Computed values

Al2SiO5 (space group Pnnm) / r²SCAN / cell volume: 342.1 Å³ / number of atoms in the cell: 32
Y$_{4}$AuAsSe$_{2}$ (space group P2/m, No. 10) / PET-OMAD-S (machine-learned potential) / cell volume: 190.0 Å³ / number of formula units Z: 1
η-carbide Nb$_{4}$Ni$_{2}$C / r²SCAN / cell volume: 1585 Å³ / number of formula units Z: 16
Rb$_{2}$MgMnF$_{6}$ (space group P4/mmm, No. 123) / r²SCAN+U / cell volume (Z = 1): 143.0 Å³
Rb$_{4}$RuO$_{4}$ (space group I4/m, No. 87) / r²SCAN / cell volume (18 atoms): 374.2 Å³
W$_{26}$C$_{27}$ (space group Amm2, No. 38) / r²SCAN / cell volume: 1119 Å³ / number of atoms in the cell: 106
Sr2CoGaO5 (space group Cc) / r²SCAN / cell volume: 482.8 Å³ / number of formula units Z: 4 / volume per atom: 13.41 Å³
MgO (space group Pm-3n) / RPBE / cell volume: 188.1 Å³ / number of formula units Z: 6 / volume per atom: 15.68 Å³
Ga$_{2}$NAs (space group P3m1, No. 156) / PET-OMat-S (machine-learned potential) / cell volume (4 atoms): 69.37 Å³
Zr$_{3}$ZnIn$_{2}$ (space group P4/mmm, No. 123) / r²SCAN / cell volume: 124.3 Å³ / number of atoms in the cell: 6
KFeZr2O6 (space group P4/mmm) / CHGNet 0.3.0 (machine-learned potential) / cell volume (Z = 1): 138.3 Å³
IrAg$_{2}$CuAl$_{4}$ (space group P3m1, No. 156) / r²SCAN / cell volume: 125.6 Å³ / number of atoms in the cell: 8
SnSiO4 (space group Pmma) / MACE-MPA-0 (machine-learned potential) / cell volume: 271.8 Å³ / number of atoms in the cell: 12
Hg3(AsO4)I (space group Cc) / HSE06+D3 / cell volume (Z = 4): 635.0 Å³
Pb$_{3}$Si$_{4}$Ge$_{7}$ (space group Cm, No. 8) / GGA-PBE / cell volume: 735.5 Å³ / number of atoms in the cell: 28
FeH$_{2}$Cl$_{2}$ (space group Cccm, No. 66) / r²SCAN+U+rVV10 / cell volume: 377.6 Å³ / number of atoms in the cell: 20